Computed values

WNa3KO5 (C2/m) was studied in DFT (r2SCAN), where its single-axis rms displacement u_rms (K, 0 K) equals 0.061 Å, its single-axis rms displacement u_rms (Na, 0 K) equals 0.063 Å, its single-axis rms displacement u_rms (W, 0 K) equals 0.030 Å and its single-axis rms displacement u_rms (O, 0 K) equals 0.060 Å.
Within hybrid DFT (HSE06), a V_O center in Tm3B5O12 (Pmna) (site 4h at 0 0.24 0.93) (remark: further charges may be stable; 4f levels left out) is found to have a (+2/0) charge transition level above the VBM of 4.29 eV, a (+2/0) charge transition level below the CBM of 2.88 eV, a (0/-1) charge transition level above the VBM of 7.08 eV and a (0/-1) charge transition level below the CBM of 0.09 eV.
Within DFT (r2SCAN), chalcopyrite zinc silicon nitride (+1% biaxial strain in the (001) plane) is found to have an out-of-plane strain normal to (001) of -1.108 %.
CoScGe (P-62m) was studied in DFT (r2SCAN), where its mass density equals 6.26 g cm⁻³, its energy relative to the most stable decomposition products equals 21 meV per atom and its density of states at the Fermi level equals 0.29 per eV per atom.
Within DFT (r2SCAN), C3GeSi10 (R3m) is found to have a DOS within ~0.4 eV of E_F of 0.119 states/eV per atom.
Ra2PbF6 (Immm) was studied in r2SCAN shifted to the HSE06 gap with spin–orbit coupling, where its n (E ∥ a, λ = 589 nm) equals 1.65, its refractive index n_b at 589 nm equals 1.64 and its index of refraction along c at a wavelength of 589 nm equals 1.65.
Within hybrid DFT (HSE06), Ni2NbTeSe2 (P21/m) is found to have a calculated E_gap with SO coupling of 0.00 eV.
Within r2SCAN+rVV10, NbSb2(001) (C2/m) grown on Gd3NbO7(100) (Cmcm) is found to have a shortest interfacial contact distance of 2.02 Å and an interfacial dipole of 0.99 eV.
EuKI3 (Cmcm) was studied in r2SCAN+rVV10, where its absolute value of the spin moment μ_S at the Eu site (SOC included) equals 6.91 μB and its total spin moment (SOC included) equals 6.98 μB per formula unit.
SnSiBi2Te6 (P31m) was studied in DFT (LDA) (remark: doubtful: the gap is so narrow that the bands may be inverted), where its hole effective mass (harmonic mean over directions) equals 0.216 m_0.
Within DFT (r2SCAN), BiO2 (dibismuth tetroxide) (I4/m) is found to have a mean Bader atomic volume of bismuth of 16.7 Å3 and a mean Bader atomic volume of oxygen of 16.5 Å3.
Within r2SCAN and r2SCAN+rVV10, WOCl4 (I4) is found to have a maximum Pockels coefficient r_max of 10.8 pm/V, a maximum n³r of 81.8 pm/V and a max. EO figure of merit n³r/ε_r (ε_r parallel to the field) of 14.9 pm/V.
SrAcPt2 (Amm2) was studied in DFT (r2SCAN), where its volume-normalised absorption cross-section of a small spherical particle in water over 400–700 nm equals 14 μm²/μm³ and its volume-normalised absorption cross-section of a small spherical particle in water over 700–1350 nm equals 8.3 μm²/μm³.
Within r2SCAN+D3(BJ), BiLiOSe (P4/nmm) (-2.25% biaxial strain in the (001) plane) is found to have a total energy per atom referenced to zero strain of 9.501 meV per atom and an average of the two in-plane principal stresses (tension taken as positive) of -3.967 GPa.
Sn2Ca6NF (Fm-3m) was studied in r2SCAN with spin–orbit coupling (remark: The undoped crystal's own electrons and holes change the coefficient by 10 μV/K or more up to 10¹⁸ per cm³ at 600 K and up to 10¹⁹ at 900 K, and the second set's often at heavier doping and lower temperature too. Those values hang on the gap, and on giving electrons and holes the same relaxation time. r2SCAN usually makes a gap too narrow. HSE06 gives these bands a gap of 0.51 eV), where its thermoelectric power of the undoped crystal at room temperature equals -19 uV/K, its thermoelectric power of the undoped crystal at 600 K equals -5 uV/K and its thermoelectric power of the undoped crystal at 900 K equals 3 uV/K.
Within r2SCAN+rVV10, La6Se5S (C2/m) is found to have an average net Bader charge per La atom of 1.54 e, an average net Bader charge per Se atom of -1.52 e and an average net Bader charge per S atom of -1.65 e.
Within hybrid DFT (HSE06), a F_O center in BaTi5O11 (barium pentatitanate) (P21/c) (site 4e at 0.21 0.57 0.67) (remark: further charges may be stable) is found to have a (+1/0) charge transition level above the VBM of 3.69 eV and a (+1/0) charge transition level below the CBM of 0.68 eV.
Within PET-MAD-S 1.6+D3(BJ) (machine-learned potential), Zn6Te5S (Cm) (+2% biaxial strain in the (001) plane) is found to have a total energy per atom referenced to zero strain of 6.471 meV per atom and an average of the two in-plane principal stresses (tension taken as positive) of 1.915 GPa.
Within r2SCAN+rVV10, BeSiSb2 (I-42d) is found to have a mass density of 4.79 g cm⁻³ and a crystal binding energy relative to isolated atoms of 3.53 eV per atom.
Within r2SCAN+rVV10 shifted to the HSE06 gap, AuLaS2 (C2/m) is found to have a calculated blueshift of the absorption onset from the bandgap of 0.60 eV, an energy at which direct absorption first reaches 10 per micrometre of 3.20 eV, an α_dir(589 nm) of 0.00 per μm and a photovoltaic efficiency limit of a 0.5 μm film from direct optical transitions of 5.8 %.
Mg5ZnSe4Te2 (P3m1) was studied in PET-OMat-S (machine-learned potential), where its B_0 equals 41 GPa.
W2ZnCuO8 (P1) was studied in r2SCAN and HSE06 (remark: signs depend on the cell's orientation), where its piezoelectric constant e31 equals -0.57 C/m², its piezoelectric constant e32 equals -0.02 C/m², its piezoelectric constant e33 equals -0.32 C/m², its piezoelectric constant e34 equals -0.37 C/m², its piezoelectric constant e35 equals -0.34 C/m² and its piezoelectric constant e36 equals -0.42 C/m².
Within DFT (r2SCAN), IrBaO4 (P-1) is found to have a Curie-Weiss temperature θ_CW of 9.7 K.
Bi2(SeO4)(TeO3)2 (C2/c) was studied in DFT (r2SCAN), where its average net Bader charge per Bi atom equals 2.09 e, its average net Bader charge per Te atom equals 2.40 e, its average net Bader charge per Se atom equals 2.94 e and its average net Bader charge per O atom equals -1.19 e.
The O 1s XPS peak of cubic Ti3Zn2O8 (reference: IrO2, in space group 136) was studied in DFT (r2SCAN), where its core-electron binding energy (CEBE) measured from the VB top equals 527.86 eV, its ΔBE equals -2.14 eV, its ΔBE (initial-state contribution) equals -3.40 eV and its final-state relaxation component of ΔBE equals 1.26 eV.
a (10-11)-oriented Mg3Ca surface (P63/mmc) (3.9 Å film) was studied in MS-PBEl (remark: doubtful: it includes the strain energy of another functional's geometry), where its γ_surf equals 0.64 J m⁻².
Pt5Fe (Cmmm) was studied in DFT (PBEsol), where its plasma frequency of the majority-spin carriers equals 4.0 eV, its majority-spin DOS at E_F equals 0.50 per eV per atom, its majority-spin electron–phonon coupling constant λ equals 0.31, its λ_tr (majority spin) equals 0.30, its plasma frequency of the minority-spin carriers equals 3.3 eV and its Fermi-level DOS of minority-spin electrons equals 0.54 per eV per atom.
BaZrN2(001) (P4/nmm) grown on AgIn5Se8(001) (P-42m) was studied in r2SCAN+rVV10, where its work of separation equals 0.73 J m⁻², its shortest interfacial contact distance equals 2.12 Å and its interfacial dipole equals -2.21 eV.
Within hybrid DFT (HSE06), a Cr_Zn center in Zn3Se2S (Cc) (site 4a at 0.02 0.42 0.01) is found to have a (+1/0) charge transition level above the VBM of 0.56 eV, a (+1/0) charge transition level below the CBM of 2.11 eV, a (0/-1) charge transition level above the VBM of 2.29 eV and a (0/-1) charge transition level below the CBM of 0.39 eV.
R-3m RbDyO2(10-11) on P-4m2 Si3Ge(210) [diamond structure (310)] was studied in r2SCAN+rVV10, where its work of separation equals 1.32 J m⁻², its shortest interfacial contact distance equals 1.68 Å and its interfacial dipole equals -4.30 eV.
Cs2TlAg3Cl6 (P4/mmm) was studied in r2SCAN+rVV10, where its centre of gravity of the occupied Ag 4d states with respect to the top of the valence band equals -3.59 eV, its per-atom electron population of the occupied Cl(3p) states equals 5.6 and its centre of gravity of the occupied Cl 3p states with respect to the top of the valence band equals -3.52 eV.
Within DFT (r2SCAN), VGaMg2O6 (R3) is found to have a high-frequency dielectric constant of 4.75, an ionic permittivity of 15.1, an optical index n of 2.18, a birefringence magnitude of 0.072, a sub-bandgap reflectance of 0.138 and an optical polarizability of 13.2 Å³ per formula unit.